orthorhombic Ti2NiRh5 (space group Pbam, no. 55) by r2SCAN -> CIE 1976 lightness 84, colour parameter a* 4, yellowness (b*) -5, C* 6